DFT results

crystal, space group, method, result
Mg2VN3, Cmc21, DFT (r2SCAN), "RMS atomic displacement (Mg, a axis, 298 K) 0.075 Å; rms displacement of Mg along the b axis at 298 K 0.074 Å; rms displacement of Mg along c at 298 K 0.095 Å; RMS atomic displacement (V, a axis, 298 K) 0.059 Å; rms displacement of V along the b axis at 298 K 0.056 Å; rms displacement of V along c at 298 K 0.069 Å"
Ca5S4Se, #12, DFT (r2SCAN), "RMS atomic displacement (Ca, a axis, 298 K) 0.090 Å; rms displacement of Ca along the b axis at 298 K 0.089 Å; rms displacement of Ca along c at 298 K 0.090 Å; RMS atomic displacement (Se, a axis, 298 K) 0.084 Å; rms displacement of Se along the b axis at 298 K 0.085 Å; rms displacement of Se along c at 298 K 0.084 Å"